Calculated properties

Compound, Space group, Case, Functional, Remark, Result, observed
WMo₂, P-3m1, -, DFT-LDA, -, mean density of states in a window of roughly ±0.2 eV centred on EF 0.558 states/eV per atom; mean carrier speed at the Fermi energy 7.753 10⁵ m/s, -
VTe2, -, "sheet, two layers, parallel, Te over a hollow", GGA-PBE, doubtful, mean density of states in a window of roughly ±0.2 eV centred on EF 0.227 states/eV per atom; electron spin polarization in an energy window around EF -29.61 %, -
Ni3CdN, Pm-3m, -, GGA-PBEsol, -, mean density of states in a window of roughly ±0.2 eV centred on EF 0.643 states/eV per atom; G_Hill 77.14 GPa; isotropic Young's modulus in the Voigt–Reuss–Hill (VRH) scheme 206.4 GPa; elastic modulus C11 338.6 GPa; elastic modulus C12 149.2 GPa; elastic modulus C44 67.22 GPa, -
AlB2-type TaB₂, -, -, GGA-PBE, -, mean density of states in a window of roughly ±0.2 eV centred on EF 0.344 states/eV per atom; mean carrier speed at the Fermi energy 8.547 10⁵ m/s, -
PtCu₃, Pm-3m, biaxially strained by +1.5% in the (111) plane, r2SCAN meta-GGA, -, mean density of states in a window of roughly ±0.2 eV centred on EF 0.406 states/eV per atom; mean carrier speed at the Fermi energy 5.884 10⁵ m/s; direction-averaged Drude plasma frequency 6.801 eV; basal-plane Drude plasma energy ħω_p 6.591 eV; c-axis Drude plasma frequency 7.201 eV; directionally averaged resistivity–mean free path product 9.026 10⁻¹⁶ Ω m², -
Cu, -, biaxially strained by +1.5% in the (001) plane, r2SCAN meta-GGA, -, mean density of states in a window of roughly ±0.2 eV centred on EF 0.286 states/eV per atom; mean carrier speed at the Fermi energy 11.39 10⁵ m/s; direction-averaged Drude plasma frequency 9.230 eV; basal-plane Drude plasma energy ħω_p 9.239 eV; c-axis Drude plasma frequency 9.212 eV; directionally averaged resistivity–mean free path product 6.622 10⁻¹⁶ Ω m², "unstrained Cu (Fm-3m): plasma energy = 9 eV (approximate, Drude plasma energy), plasma energy = 9.3 eV (optical constants), plasma energy = 9.3 eV (bulk)"
L12 PdCu₃, Pm-3m, biaxially strained by -0.8% in the (001) plane, optB86b-vdW, -, mean density of states in a window of roughly ±0.2 eV centred on EF 0.374 states/eV per atom; ΔE vs. the undeformed cell 0.919 meV per atom; average of the two in-plane principal stresses (tension taken as positive) -1.354 GPa, -
NaTl-type LiCd, Fd-3m, -, r2SCAN meta-GGA, -, mean density of states in a window of roughly ±0.2 eV centred on EF 0.307 states/eV per atom; mean carrier speed at the Fermi energy 11.03 10⁵ m/s, -